Calculated properties

| crystal | symmetry | case | functional | remark | result |
|---|---|---|---|---|---|
| B2 CoSi | - | uniaxial [001] strain of -0.8% | PBEsol | - | electronic DOS in a window of about ±0.2 eV centered on the Fermi energy 0.884 states/eV per atom; mean Fermi velocity ⟨vF⟩ 2.479 10⁵ m/s; spin polarisation of the electronic states near the Fermi level -52.78 %; maximum site-projected spin moment 0.471 μ_B; strain energy per atom -0.360 meV/atom; uniaxial stress (tension positive) 0.474 GPa |
| BaCuMg2Se4 | Cmcm | - | r2SCAN | - | density of electronic states at εF 0.50 per eV per atom |
| L12 Co3Pd | - | - | r2SCAN | - | nearest-neighbour Co–Co distance 2.57 Å; minimum Co–Pd interatomic distance 2.57 Å |
| Na2CaP2O7 | P-1, no. 2 | - | r2SCAN | without LO-TO splitting | ω_max(Γ) 1167 cm⁻¹ |
| Na4Ce2Cl9 | P-3c1, no. 165 | - | r2SCAN+U | - | calculated E_gap 0.52 eV |
| ordered CdSe0.75S0.25 | Pmn2_1, no. 31 | - | r2SCAN | - | volume 27.9 Å³ per atom |
| BaAgSn2Se6 | C2/c | - | r2SCAN+rVV10 | - | plasma frequency 0.96 eV; Fermi velocity vF (rms) 1.87 ×10⁵ m/s; resistivity–mean free path product (ρλ) 106 ×10⁻¹⁶ Ω m²; ωp,min 0.81 eV; maximum plasma frequency 1.14 eV; ρ × λ (best axis) 76.6 ×10⁻¹⁶ Ω m² |
| NaBa2Cu3S5 | C2/m, no. 12 | - | r2SCAN | - | E_coh 4.07 eV/atom |